In (I4/mmm)
functional: r²SCAN
volumetric mass density: 7.23 g cm⁻³
energy above the convex hull of competing phases: -2 meV per atom
density of states at the Fermi level: 0.41 per eV per atom
experiment: density 7.31 g/cm³ (A6, 298 K)